Calculated properties

Crystal	Space group	Theory	∂E_g/∂p [meV/GPa]	Calculated volume deformation potential of the band gap a_V [eV]	Calculated hydrostatic deformation potential of the lowest direct gap (dE/d ln V) [eV]	Bulk modulus B [GPa]
Cr2YLiO8	I-4m2, no. 119	r²SCAN	-10.9	0.91	0.91	83.9